First-principles data

When ThNiCd (Cmcm) is calculated with r²SCAN, the formation energy is -0.4 eV/atom.

When SrNpO2(SeO3)2 (P-1) is calculated with r²SCAN, the formation energy is -2.1 eV/atom.